## Fe₂Ir₃ in R3̄m, (011̄5) surface plane
r²SCAN results
work function: 5.2 eV

## HN₄NiSc₄ in I4/mmm
r²SCAN results
remark: the magnetic order is undecided
net moment: 0.1 μB/atom

## Cs₄O₁₇Si₄U₃ in Cm
r²SCAN+U results
mean Bader charge (Cs): 0.89 e
mean Bader charge (U): 2.85 e
mean Bader charge (Si): 3.32 e
mean Bader charge (O): -1.49 e

## zincblende GaN
full matrix elements in PBEsol, on HSE06's bands results
hole mobility from full matrix elements: 98 cm²/(V s)

## B₂GeTa₃ in P6₃/mmc
r²SCAN results
volume: 14 Å³/atom

## HgSn₄ in P6/mmm
r²SCAN results
shear modulus: 16 GPa
Young's modulus: 43 GPa

## Cd₅SSeTe₃ in R3m, under uniaxial strain of +1.6% in the [0001] direction
DFT-LDA results
calculated band gap: 0.0 eV

## Fe₂Mg₃Y₂ in Cmmm
r²SCAN results
mean spins with what they induce (Fe): 1.77 μB

## PdSi₂Y in Pnma
r²SCAN results
shear modulus: 68.4 GPa
Young's modulus: 173 GPa
Poisson ratio: 0.26
density: 5.91 g/cm³
hydrostatic bulk modulus: 122 GPa
universal anisotropy index: 0.13

## amorphous O₀.₆₆₆₇Sn₀.₃₃₃₃, O interstitial (Oᵢ)
HSE results
remark: this method failed its lab check; a learned potential made the glass; often metastable
standard deviation over sites of the transition level above valence band (0/-1): 0.31 eV

## Al (110)/InP (110) Schottky contact
r²SCAN+rVV10 with HSE06 band edges results
remark: this method failed a lab check: a barrier's change between two metals on one substrate
electron barrier: 0.30 eV
hole barrier: 1.08 eV
observed: Al on InP: Schottky barrier for electrons = 0.48 eV (n-type Schottky diode), Schottky barrier for holes = 0.92 eV ((100) face, 300 K, p-type, chemically etched surface, photoresponse)

## BiGaTe in Cm, Te monovacancy (VTe), 2a site at (0.78, 0, 0.21)
r²SCAN+rVV10 with HSE06 band edges results
emission width at 300 K (hole capture at charge -1): 0.22 eV

## Cl₂LiO₄Sb₃ in Amm2, +3% (100) biaxial strain
MACE-MPA-0 (machine-learned potential) results
lowest optical phonon at the zone centre (negative if imaginary): 12.16 cm⁻¹

## Bi₂CdO₆Pb in R3, temperature: 300 K
r²SCAN results
median free path (heat carriers): 27 nm
median speed (heat carriers): 1.8 km/s
median lifetime (heat carriers): 13 ps

## CdNa₂Se₄Sn in I4̄
HSE results
calculated band gap: 2.2 eV

## AlTaO4 in P21/c
r²SCAN+SOC results
valence spin splitting: 0.00 meV
valence spin splitting coefficient α: 0.00 eV Å
conduction spin splitting: 0.00 meV
conduction spin splitting coefficient α: 0.00 eV Å

## Al₅Pd₂Zr in I4/mmm
r²SCAN results
resistivity times mean free path along worst axis: 46.2 ×10⁻¹⁶ Ω m²

## NbNiSi in Imma, neutral Ni monovacancy (VNi), periodic cell with 36 atoms
BEEF-vdW results
density of states within about 0.4 eV of the Fermi level: 0.695 states/eV per atom

## O₁₉Sb₆Sr₄ in I23
r²SCAN results
hydrostatic bulk modulus: 93.5 GPa

## NaBa2Al2H11 in I4/mmm
r²SCAN results
energy above hull: 26 meV/atom
cohesive energy: 2.77 eV/atom
density: 2.72 g/cm³

## Au₂KO₄ in I4₁/a
r²SCAN results
energy of formation: -0.6 eV/atom

## Al₃CdPd₁₂ in Im3̄m
LAK results
density of states within about 0.4 eV of the Fermi level: 0.708 states/eV per atom

## BiO₁₂Y₆ in R3̄
r²SCAN results
nearest neighbours (Bi–O): 2.10 Å
nearest neighbours (Y–O): 2.24 Å

## La₂PbS₄ in I4̄2d
r²SCAN results
mean electron mass: 0.69 m_e